According to r²SCAN+U shifted to the HSE06 gap, Mn<sub>3</sub>Fe<sub>2</sub>V(PO<sub>4</sub>)<sub>6</sub> (space group P1) has a calculated onset above band gap of 1.14 eV, an onset of direct absorption at 10 per μm of 2.61 eV, a direct absorption at 589 nm of 0.00 per μm and an efficiency of an ideal solar cell 0.5 μm thick by direct absorption of 6.6 %.